Calculated properties

* LiGa4GeO8 (space group F-43m): r2SCAN meta-GGA magnetization M 0.00 Bohr magnetons per atom
* olivine Yb2ZnS4: r2SCAN meta-GGA magnetization M 0.00 Bohr magnetons per atom
* BiCrPaO5 (space group C2/c): r²SCAN+U magnetization M 0.00 Bohr magnetons per atom
* Dy2NiAs2 (space group P6_3/mmc): r2SCAN meta-GGA (remark: 4f moments left out) magnetization M 0.00 Bohr magnetons per atom
* CaNb2O6 (space group P-3): r²SCAN+U magnetization M 0.00 Bohr magnetons per atom
* Ba2Mg4CoPt (space group Amm2), Amm2 ordered phase, 44% dissimilar pairs: HSE06 hybrid DFT magnetization M 0.21 Bohr magnetons per atom
* ZrFe5Ga7 (space group Imm2): r2SCAN meta-GGA magnetization M 0.88 Bohr magnetons per atom
* V4Ga3Ge (space group P4/mmm): DFT (PBEsol) magnetization M 0.00 Bohr magnetons per atom